Computed values

We ran r2SCAN on In (I4/mmm) and found that its cell volume V (2 atoms) is 52.45 Å³.
When CaLaS2 (P4/mmm) is calculated with PBEsol, the cell volume V (Z = 1) is 94.26 Å³.
When NbAl (C2/m) is calculated with MACE-MPA-0 (machine-learned potential), the cell volume V (8 atoms) is 136.1 Å³.
When BaPt2Sb2 (C2/m) is calculated with MACE-MPA-0 (machine-learned potential), the cell volume V is 499.3 Å³ and the number of atoms in the cell is 20.
We ran r2SCAN on RbLiHgSe₂ (I4̄m2) and found that its cell volume V (Z = 2) is 271.9 Å³ and its volume per atom is 27.19 Å³.
We ran r2SCAN on Rb2SiTe3 (C2/m) and found that its cell volume V (24 atoms) is 1011 Å³.
We ran r2SCANh on Co2Al5 (P63/mmc) and found that its cell volume V is 373.5 Å³ and its number of atoms in the cell is 28.
We ran rigid-ion Morse (force field) on MnTiO₃ (Imma) (remark: not the ground state) and found that its cell volume V is 214.3 Å³ and its number of formula units Z is 4.